{"compound": "Nb3B4", "space_group": "Immm", "method": "DFT (r2SCAN)", "cell volume (Z = 2) [Å³]": 146.4, "volume per atom [Å³]": 10.46}
{"compound": "Zn4S2SeTe", "space_group": "P3m1", "method": "DFT-PBEsol", "unit-cell volume [Å³]": 176.8, "number of formula units Z": 1, "volume per atom [Å³]": 22.10}